* LaIrGa3 (space group I4mm), on the lattice of LaNiGa3: DFT (PBEsol) lowest optical phonon at the zone centre (negative if imaginary) 61.38 cm⁻¹
* rhombohedral copper(III) fluoride (space group R-3c), (10-10) in-plane biaxial strain of -2.4%: DFT (r2SCAN) lowest optical phonon at the zone centre (negative if imaginary) 108.1 cm⁻¹
* Y3HfZn4 (space group P4/mmm): MACE-MPA-0 (machine-learned potential) lowest optical phonon at the zone centre (negative if imaginary) 47.87 cm⁻¹
* orthorhombic GaInO3 (space group Cmc2_1): HSE06+D3(BJ) lowest optical phonon at the zone centre (negative if imaginary) 73.48 cm⁻¹
* tetragonal Zr8Si3Ge (space group P422): PET-OMat-S (machine-learned potential) lowest optical phonon at the zone centre (negative if imaginary) 127.3 cm⁻¹
* tetragonal SnAlZr4 (space group I422): DFT (PBEsol) lowest optical phonon at the zone centre (negative if imaginary) 71.12 cm⁻¹, resistivity from phonons at 300 K (in the basal plane) 46.91 μΩ cm, resistivity from phonons at 300 K (along c) 37.77 μΩ cm, electron-phonon coupling constant λ 0.404, electrons' mean free path at 300 K 3.943 nm
* rhombohedral Ga2In2N3Sb (space group R3m): DFT (r2SCAN) lowest optical phonon at the zone centre (negative if imaginary) 43.43 cm⁻¹
* trigonal K2CsBr3 (space group P-3m1): DFT (r2SCAN) lowest optical phonon at the zone centre (negative if imaginary) 46.97 cm⁻¹
* orthorhombic TlK2Cl3 (space group Immm), (100) biaxial strain, ε_∥ = +1.5%, ε_⊥ = 0: DFT (PBEsol) lowest optical phonon at the zone centre (negative if imaginary) 43.62 cm⁻¹
* tetragonal Zn2CuTi3 (space group P4mm): DFT (PBEsol) lowest optical phonon at the zone centre (negative if imaginary) 103.3 cm⁻¹
* trigonal Hg3SSe2 (space group P3m1), uniaxial [11-20] strain of -0.8%: DFT (r2SCAN) lowest optical phonon at the zone centre (negative if imaginary) 15.40 cm⁻¹
* TiWO5 (space group Cm): PET-OMat-S (machine-learned potential) lowest optical phonon at the zone centre (negative if imaginary) 81.78 cm⁻¹
* trigonal KCsPH (space group P3m1): BEEF-vdW lowest optical phonon at the zone centre (negative if imaginary) 63.17 cm⁻¹
* LuCoIrGe2 (space group I-4m2), -0.75% biaxial strain in the (001) plane: hybrid DFT (HSE06) lowest optical phonon at the zone centre (negative if imaginary) 98.32 cm⁻¹
* tetragonal GaZn3Sr (space group I4mm): MACE-MPA-0 (machine-learned potential) lowest optical phonon at the zone centre (negative if imaginary) 57.04 cm⁻¹
* monoclinic CdHg2STe2 (space group Cm): DFT (r2SCAN) lowest optical phonon at the zone centre (negative if imaginary) 19.29 cm⁻¹
* orthorhombic LiRbBr2 (space group Immm), uniaxial [100] strain of -0.75%: DFT (PBEsol) lowest optical phonon at the zone centre (negative if imaginary) 21.22 cm⁻¹, mean electronic relative permittivity 2.820, long-wavelength refractive index (mean over directions) 1.679
* tetragonal lanthanum niobate (space group I4_1/a), uniaxial [001] strain of -3%: DFT (PBEsol) lowest optical phonon at the zone centre (negative if imaginary) 86.37 cm⁻¹, mean electronic relative permittivity 4.844, long-wavelength refractive index (mean over directions) 2.201, birefringence (extraordinary less ordinary index) -0.063; vs lab value: unstrained LaNbO4 (C2/c): refractive index 2.087 (at 589 nm, least principal value)
* orthorhombic MoNbV6 (space group Amm2): MACE-MPA-0 (machine-learned potential) lowest optical phonon at the zone centre (negative if imaginary) 160.7 cm⁻¹
* rhombohedral Cd5SSe4 (space group R3m): DFT (r2SCAN) lowest optical phonon at the zone centre (negative if imaginary) 24.45 cm⁻¹
* K2CuIrH6 (space group P-3m1): PBEsol0+SOC lowest optical phonon at the zone centre (negative if imaginary) -29.17 cm⁻¹
* monoclinic In4BAs2PSb2 (space group Cm), (001) in-plane biaxial strain of -0.8%: DFT (PBEsol) lowest optical phonon at the zone centre (negative if imaginary) 27.88 cm⁻¹
* tetragonal VW2Ti3 (space group P4/mmm): SevenNet-0 (machine-learned potential) (remark: not the ground state) lowest optical phonon at the zone centre (negative if imaginary) 54.84 cm⁻¹
* AgSn2Te3 (space group Immm), +3% uniaxial strain along [010], other dimensions held: hybrid DFT (HSE06) lowest optical phonon at the zone centre (negative if imaginary) -42.92 cm⁻¹
* MnFeB2 (space group Amm2): MACE-MPA-0 (machine-learned potential) lowest optical phonon at the zone centre (negative if imaginary) 208.3 cm⁻¹
* tetragonal Al4CuCo3 (space group P4/mmm): SevenNet-0 (machine-learned potential) lowest optical phonon at the zone centre (negative if imaginary) 86.17 cm⁻¹
* Heusler AlTiZr2: DFT (PBEsol) lowest optical phonon at the zone centre (negative if imaginary) 150.9 cm⁻¹
* Ni3O8 (space group R-3): SevenNet-l3i5 (machine-learned potential) (remark: not the ground state) lowest optical phonon at the zone centre (negative if imaginary) 116.2 cm⁻¹
* CsMgI3 (space group P63/mmc): DFT (r2SCAN) lowest optical phonon at the zone centre (negative if imaginary) 19.04 cm⁻¹
* orthorhombic Ba4SeS2Te (space group Pmmm), uniaxial [001] strain of +1.5%: DFT (r2SCAN) lowest optical phonon at the zone centre (negative if imaginary) 39.00 cm⁻¹, mean electronic relative permittivity 4.723, long-wavelength refractive index (mean over directions) 2.173
* MoNi5 (space group Cmmm), at 4 GPa: PET-OMAD-S (machine-learned potential) lowest optical phonon at the zone centre (negative if imaginary) 176.9 cm⁻¹
* monoclinic Zn4SbPN6 (space group Cm): DFT (r2SCAN) lowest optical phonon at the zone centre (negative if imaginary) 118.4 cm⁻¹